Crystal	Space group	Functional	Unit cell volume [Å³]	Number of atoms in the cell
AsF5	P63/mmc	r2SCAN	177.0	12